We ran r²SCAN on La$_{2}$Pd$_{3}$AgGa$_{4}$ in P$\bar{4}$m2, no. 115 and found that its hyperbolic window width is 0.00 eV and its average interband ε₂ between 800 and 2500 nm is 41.
We ran r²SCAN on Au$_{2}$ZnSb in C2/m, no. 12 and found that its hyperbolic window width is 0.00 eV and its average interband ε₂ between 800 and 2500 nm is 54.